1. VWRh6 [P4/mmm, #123]: optB86b-vdW volume of the conventional unit cell (Z = 1) 110.3 Å³
2. Mo3Mn [Pm-3n]: r2SCAN meta-GGA volume of the conventional unit cell (Z = 2) 120.0 Å³